DFT results

According to r2SCAN+rVV10, C₉H₁₇NO₄ (P2₁) has a hole eff. mass (b direction) of 4.8 m_0, a hole eff. mass (17° from ab-plane normal) of 6.2 m_0 and a hole effective mass m_h* at 17° from [100] of 22 m_0.
According to r2SCAN+rVV10 shifted to the HSE06 gap, ilmenite-type TiSnO3 (R-3) has a calculated E_onset − E_g of 0.48 eV, a direct absorption edge (α = 10 μm⁻¹) of 3.25 eV, an absorption coefficient at 589 nm from direct transitions of 0.00 per μm and an ideal solar cell efficiency for a 0.5 μm thick absorber with direct absorption only of 10.9 %.
According to r2SCAN+rVV10, K₂Se(111) [Fm-3m] on top of Ge(111) [Fd-3m] has an interface separation energy of 0.470 J/m^2, a shortest film–substrate distance of 2.45 angstrom and an interface dipole (ID) of -2.50 eV.
At the r2SCAN level, MgCd₃Te₄ (P-4m2) shows a calculated lowest direct bandgap of 1.548 eV.
At the r2SCAN level, Ba3HfIr2O9 (P63/mmc) shows a colour parameter L* of 59, an a* coordinate in CIELAB color space of -13, a b* value of 23 and a chroma in the CIE L*a*b* colour space of 27.
According to PBEsol, Lu5In (P4/mmm) has a softest optical mode frequency at q = 0 (negative if unstable) of 50.56 cm⁻¹.
According to r2SCAN with HSE06 band edges, a Liᵢ center in rutile-type ZnF₂ has a trap level E_t − E_v (+/0) of 6.04 eV and a trap depth E_c − E_t (+/0) of 0.11 eV.
At the r2SCAN+rVV10 with HSE06 band edges level, a Li(100) [Im-3m] contact to ZnSiAs₂(100) [I-42d] (remark: this method failed a lab check: a barrier's change between two metals on one substrate) shows an n-type barrier height of 0.614 eV and a p-type barrier height of 1.08 eV.
According to r2SCAN, La2Ir3ZnAl4 (P-4m2) has a g(E_F) of 0.71 per eV per atom.
According to HSE06, Sr₃NbFe₂O₉ (P-3m1) has a calculated band gap E_g of 0.00 eV.
According to HSE06, In₂Se (Pn-3m) has a calculated band gap E_g of 0.30 eV.
At the r2SCAN level, V12IrGe3 (Pmmm) shows a real relative permittivity (n² − k²) at 633 nm of -4.4 and an ε″(633 nm) of 32.